[DFT (PBEsol)] ordered Si₀.₅Ge₀.₂₅Sn₀.₂₅ (R3m, No. 160): cell volume V (hexagonal axes, 12 atoms) = 287.1 Å³
[r2SCAN meta-GGA] SrAl₂Te₂S₂ (R3̄m, No. 166): cell volume V (hexagonal axes, 21 atoms) = 641.1 Å³, volume per atom = 30.53 Å³
[MACE-MPA-0 (machine-learned potential)] intermetallic PtNi₂CuAl₄ (P4mm, No. 99): cell volume V = 103.0 Å³, number of formula units Z = 1
[GFN1-xTB (tight binding)] SnPbSi₆ (tin lead silicide) (R3m, No. 160): cell volume V (hexagonal axes, Z = 3) = 591.0 Å³